InGaB3P5 (space group Cm, No. 8) was studied in DFT (r2SCAN) (remark: doubtful: the result may have an error that comes from the set-up or the analysis), where its mean radius of the first coordination shell around the phosphorus site equals 2.106 Å. Within r2SCAN with HSE06 band edges, the crystalline MoC/a-HfO2 interface (remark: a learned potential made the glass; doubtful) is found to have a barrier height Φ_Bp of 3.831 eV. Within PBEsol+D3(BJ), Ga3Se2S (space group P3m1, No. 156) ((0001) plane strained biaxially by -1.5%) is found to have a m_e* of 0.42 m0. Within r2SCAN+rVV10, RbLaZn2Sb2O (space group P4/nmm, No. 129) is found to have a shear modulus of elasticity of 17 GPa and a Young's modulus of elasticity of 44 GPa. Within DFT (r2SCAN), AgCoS2(01-12) (space group R-3m, No. 166) (outermost layer S, subsurface AgCo, from the bulk band edges) is found to have a VBM depth below vacuum of 5.59 eV. Within DFT (r2SCAN), CrRh2Pt (space group P4/mmm) is found to have a magnetic moment of 0.00 Bohr magnetons per atom. BaAu2SnS4(001) (space group C2221, No. 20) (outermost layer half a plane of Ba, subsurface S) was studied in r2SCAN+rVV10, where its average surface stress (f_xx + f_yy)/2 (positive in tension) equals 0.2 N/m. Within SevenNet-0 (machine-learned potential), ZrCd3(111) (space group Pm-3m, No. 221) (12.5 Å thin film) is found to have a surface formation energy of 0.81 J/m2.